Simulation summary

monoclinic Na₃Bi₂InS₆ (#12) by r2SCAN → mh at 2° to [100] 0.48 mₑ, b-axis hole mass mh,b 1.1 mₑ, valence-band hole effective mass at an angle of 2° to the reciprocal axis c* 2.2 mₑ
tetragonal CrPd₅Au₂ (#139) by r2SCAN → chromium 3d density of states at the Fermi energy per eV per chromium atom 1.37, palladium 4d density of states at the Fermi energy per eV per palladium atom 0.90, gold 5d density of states at the Fermi energy per eV per gold atom 0.14